Within r²SCAN+U and HSE06, Ca2V(HPO4)2(PO4)·H2O [C2/c] is found to have a static dielectric constant of 8.6.

amorphous Zr54Hf27Ti19 oxide was studied in r²SCAN+rVV10 (remark: a learned potential made the glass; this method failed its lab check; its conductivities tend to be low), where its Allen-Feldman thermal conductivity (100 K) equals 0.443 W/(m K), its Allen-Feldman thermal conductivity (150 K) equals 0.640 W/(m K), its Allen-Feldman thermal conductivity (200 K) equals 0.786 W/(m K), its Allen-Feldman thermal conductivity (250 K) equals 0.891 W/(m K), its Allen-Feldman thermal conductivity (400 K) equals 1.06 W/(m K) and its Allen-Feldman thermal conductivity (500 K) equals 1.11 W/(m K).